monoclinic GaK2P2 [P2_1/c] | r²SCAN+rVV10 | cell volume 1137 Å³ | number of atoms in the cell 40
ZrNbCSn [P-3m1] | SG4 | volume of the conventional unit cell (Z = 2) 131.8 Å³
AuGaSeS [C2] | SevenNet-l3i5 (machine-learned potential) | conventional cell volume 420.0 Å³ | number of formula units Z 4
Ni5Fe4S4 [I4/m] | DFT-r2SCAN | unit cell volume 351.3 Å³ | number of formula units Z 2
monoclinic V2SrF12 [P2_1] | r²SCAN+U+rVV10 | unit cell volume 413.7 Å³ | number of atoms in the cell 30
Ba2TiO4 [P21/c] | DFT-r2SCAN | unit cell volume (28 atoms) 497.8 Å³ | volume per atom 17.78 Å³
triclinic AlPt7Ni4 [P-1] | DFT-r2SCAN | unit-cell volume (Z = 1) 165.4 Å³
monoclinic Ir5Fe [C2/m] | revTPSS | unit cell volume (12 atoms) 163.4 Å³